{"formula": "orthorhombic calcium nickel oxide (Ca3Ni2O7)", "sg": "#36", "case": "(100) slab, top layer O, then Ca, from the bulk band edges", "xc": "HSE06", "surface electron affinity [eV]": 3.97}
{"formula": "hexagonal scandium aluminum nitride (ScAl2N3)", "sg": "#187", "case": "+1.5% uniaxial strain along [1-100], other dimensions held", "xc": "MACE-MPA-0 (machine-learned potential)", "E(ε) − E(0) [meV atom⁻¹]": 2.219, "applied uniaxial stress (σ > 0 for tension) [GPa]": 4.167}
{"formula": "monoclinic NaVO2F2", "sg": "#4", "case": "hydrogen in an interstitial position (H(i))", "xc": "r2SCAN with HSE06 band edges", "remark": "further charges may be stable", "(1+/0) defect level above the top of the valence band [eV]": 2.61, "(1+/0) defect level below the bottom of the conduction band [eV]": 1.25}
{"formula": "Ca7H12I2", "sg": "P-6", "xc": "r2SCAN", "E_hull [meV atom⁻¹]": 47, "crystal binding energy relative to isolated atoms [eV per atom]": 2.95, "calculated density [g cm⁻³]": 2.95, "energy of formation including the spin-orbit interaction [eV per atom]": -0.800}